DFT results

With r2SCAN meta-GGA, we obtain for a dilute Fe solute in Nb2B3 (space group Cmcm) a heat of solution of Fe of 0.57 eV, a heat of solution of Fe at saturation of 0.71 eV and a change of volume by one atom of Fe of -4.2 Å³.